Simulation summary

NiAuSb4 (space group P2_1/c) | r²SCAN | E above hull: 11 meV per atom | cohesive energy of the solid: 3.16 eV per atom | Fermi-level density of states: 0.49 per eV per atom | band value of the electronic specific heat coefficient: 6.90 mJ/(mol K²) | mass density: 9.02 g cm⁻³ | spin-orbit-corrected formation energy per atom: -0.122 eV per atom
CuFeIrS4 (space group Imma) | r²SCAN | E above hull: 57 meV per atom | cohesive energy of the solid: 4.40 eV per atom | Fermi-level density of states: 0.19 per eV per atom | band value of the electronic specific heat coefficient: 3.15 mJ/(mol K²) | mass density: 6.33 g cm⁻³ | spin-orbit-corrected formation energy per atom: -0.475 eV per atom
NbV2Mo (space group P4/mmm) | r²SCAN | E above hull: 72 meV per atom | cohesive energy of the solid: 5.39 eV per atom | Fermi-level density of states: 1.10 per eV per atom | band value of the electronic specific heat coefficient: 10.40 mJ/(mol K²) | mass density: 8.03 g cm⁻³
MnCu15Au4 (space group P4/mmm) | r²SCAN | E above hull: 25 meV per atom | cohesive energy of the solid: 3.80 eV per atom | Fermi-level density of states: 0.30 per eV per atom | band value of the electronic specific heat coefficient: 14.4 mJ/(mol K²) | mass density: 11.58 g cm⁻³ | spin-orbit-corrected formation energy per atom: -0.047 eV per atom